DFT results

Task: estimate the AM05 result for LiPN2 (I-42d) (+2% uniaxial strain along [100], other dimensions held).
Answer: E_strain 2.755 meV atom⁻¹ and uniaxial stress σ (positive in tension) 5.158 GPa

Task: estimate the LDA result for AlB2N2P (P3m1) ((0001) biaxial strain, ε = -0.75%).
Answer: E_strain 1.691 meV atom⁻¹ and mean in-plane normal stress in the tension-positive convention -3.791 GPa

Task: estimate the PET-OMat-S (machine-learned potential) result for fluorite CaF2 ((001) biaxial strain, ε = +1.5%).
Answer: E_strain 3.362 meV atom⁻¹ and mean in-plane normal stress in the tension-positive convention 2.498 GPa

Task: estimate the CHGNet 0.3.0 (machine-learned potential) result for zincblende Si0.5Ge0.5 (F-43m) (-1.5% equibiaxial strain in (001), other strain components zero).
Answer: E_strain 3.156 meV atom⁻¹ and mean in-plane normal stress in the tension-positive convention -1.777 GPa

Q: What does EAM (force field) give for fcc Ag ((001) biaxial strain, ε = -0.75%)?
A: The E_strain is 0.492 meV atom⁻¹ and the mean in-plane normal stress in the tension-positive convention is -0.629 GPa.

Q: What does PBE+D3(BJ) give for rhombohedral Sb (uniaxial strain ∥ [1-100]: -0.5%)?
A: The E_strain is 0.141 meV atom⁻¹ and the uniaxial stress σ (positive in tension) is -0.287 GPa.

Task: estimate the PBEsol result for spinel Mg2O4Si (ε = +2.4% along [001], all other strain components zero).
Answer: E_strain 4.862 meV atom⁻¹ and uniaxial stress σ (positive in tension) 7.142 GPa

Q: What does PBE give for zinc-blende BeSe (F-43m) (+1.2% uniaxial strain along [110])?
A: The E_strain is 1.057 meV atom⁻¹ and the uniaxial stress σ (positive in tension) is 1.583 GPa.

Q: What does PET-OMAD-S (machine-learned potential) give for AlCaHSi (P3m1) ((0001) biaxial strain, ε = -3%)?
A: The E_strain is 16.51 meV atom⁻¹ and the mean in-plane normal stress in the tension-positive convention is -5.358 GPa.

Task: estimate the PET-OMAD-S (machine-learned potential) result for HfIr3 (Pm-3m) (+2.4% biaxial strain in the (001) plane, other dimensions held).
Answer: E_strain 31.05 meV atom⁻¹ and mean in-plane normal stress in the tension-positive convention 13.11 GPa

Q: What does rigid-ion Morse (force field) give for alpha-LiAlO2 (R-3m) (-1.5% uniaxial strain along [0001])?
A: The E_strain is 1.426 meV atom⁻¹ and the uniaxial stress σ (positive in tension) is -3.848 GPa.

Q: What does MACE-MPA-0+D3(BJ) (machine-learned potential) give for BGaPSb (P3m1) ((0001) biaxial strain, ε = +3%)?
A: The E_strain is 20.52 meV atom⁻¹ and the mean in-plane normal stress in the tension-positive convention is 5.230 GPa.

Task: estimate the PET-OMAD-S (machine-learned potential) result for CSi (P3m1) (ε = +2% along [1-100], all other strain components zero).
Answer: E_strain 6.054 meV atom⁻¹ and uniaxial stress σ (positive in tension) 8.763 GPa

Q: What does PET-OMAD-S (machine-learned potential) give for AlB2-type VB2 (P6/mmm) (-0.75% uniaxial strain along [11-20])?
A: The E_strain is 0.783 meV atom⁻¹ and the uniaxial stress σ (positive in tension) is -4.500 GPa.

Task: estimate the LDA result for orthorhombic S2Si ((100) biaxial strain, ε = +1.2%).
Answer: E_strain 1.664 meV atom⁻¹ and mean in-plane normal stress in the tension-positive convention 0.972 GPa

Task: estimate the PET-OMat-S+D3(BJ) (machine-learned potential) result for sphalerite-type CdTe ((111) biaxial strain, ε = +2.25%).
Answer: E_strain 7.039 meV atom⁻¹ and mean in-plane normal stress in the tension-positive convention 1.487 GPa

Task: estimate the rev-vdW-DF2 result for KTaO3 (Pm-3m) (+1.5% biaxial strain in the (001) plane, other dimensions held).
Answer: E_strain 8.896 meV atom⁻¹ and mean in-plane normal stress in the tension-positive convention 7.098 GPa

Task: estimate the PET-OMAD-S (machine-learned potential) result for H4Na2Pt (I4/mmm) ((001) biaxial strain, ε = -1%).
Answer: E_strain 0.472 meV atom⁻¹ and mean in-plane normal stress in the tension-positive convention -0.599 GPa

Q: What does PET-OMAD-S (machine-learned potential) give for rocksalt HfN ((110) biaxial strain, ε = -1.2%)?
A: The E_strain is 5.314 meV atom⁻¹ and the mean in-plane normal stress in the tension-positive convention is -6.196 GPa.

Task: estimate the PET-MAD-S 1.6 (machine-learned potential) result for rocksalt CTi (Fm-3m) (ε = -1.5% along [111], all other strain components zero).
Answer: E_strain 3.494 meV atom⁻¹ and uniaxial stress σ (positive in tension) -7.207 GPa

Task: estimate the PBE result for Cd2O7Sb2 (Fd-3m) ((001) biaxial strain, ε = -2%) (remark: doubtful).
Answer: E_strain 9.690 meV atom⁻¹

Q: What does PET-MAD-S 1.6+D3(BJ) (machine-learned potential) give for ordered Sc0.5Al0.5N (P-4m2) ((001) biaxial strain, ε = -2.4%)?
A: The E_strain is 9.067 meV atom⁻¹ and the mean in-plane normal stress in the tension-positive convention is -5.177 GPa.

Task: estimate the PBEsol+D3(BJ) result for Al3NP2 (P3m1) (+1.6% equibiaxial strain in (11-20), other strain components zero).
Answer: E_strain 6.679 meV atom⁻¹ and mean in-plane normal stress in the tension-positive convention 3.897 GPa

Q: What does SevenNet-0 (machine-learned potential) give for rocksalt SSr (Fm-3m) ((001) biaxial strain, ε = -1.5%)?
A: The E_strain is 4.705 meV atom⁻¹ and the mean in-plane normal stress in the tension-positive convention is -1.878 GPa.